Compound, Space group, Functional, Result
C8H14O5, P21, r²SCAN+rVV10, n(C 2p) per atom summed over filled states 2.6; barycentre of the filled part of the C 2p band referenced to the valence band edge E_v -5.26 eV; n(H 1s) per atom summed over filled states 0.7; barycentre of the filled part of the H 1s band referenced to the valence band edge E_v -5.21 eV; n(O 2p) per atom summed over filled states 4.4; barycentre of the filled part of the O 2p band referenced to the valence band edge E_v -3.62 eV
C14H14CuN2O6, "P-1, triclinic", r²SCAN+rVV10, n(N 2p) per atom summed over filled states 3.4; barycentre of the filled part of the N 2p band referenced to the valence band edge E_v -5.63 eV; n(H 1s) per atom summed over filled states 0.6; barycentre of the filled part of the H 1s band referenced to the valence band edge E_v -6.58 eV; n(Cu 3d) per atom summed over filled states 9.3; barycentre of the filled part of the Cu 3d band referenced to the valence band edge E_v -2.40 eV
La2YbS4, I-42d, r²SCAN, n(S 3p) per atom summed over filled states 4.6; barycentre of the filled part of the S 3p band referenced to the valence band edge E_v -3.93 eV
ScCu6Si2, "P4/mmm, tetragonal", r²SCAN, n(Sc 3d) per atom summed over filled states 2.0; occupied Sc 3d band center relative to the Fermi level -2.24 eV; n(Cu 3d) per atom summed over filled states 9.8; occupied Cu 3d band center relative to the Fermi level -3.39 eV; n(Si 3p) per atom summed over filled states 3.4; occupied Si 3p band center relative to the Fermi level -4.06 eV